Calculated properties

With PBEsol, we obtain for ordered SrHf0.5Ti0.5O3 [I4/m] a unit cell volume of 252.1 Å³ and a number of atoms in the cell of 20.
Calculations on tetragonal AuCsBr3 perovskite [I4/mmm] with optB86b-vdW yield a unit cell volume of 670.4 Å³, a number of formula units Z of 4 and a volume per atom of 33.52 Å³.
With PBEsol, we obtain for Ti2NbC3 [P-3m1] a cell volume V (6 atoms) of 61.72 Å³ and a volume per atom of 10.29 Å³.
With r²SCAN, we obtain for Ca2AgGa [Fm-3m] a unit cell volume of 394.6 Å³ and a number of atoms in the cell of 16.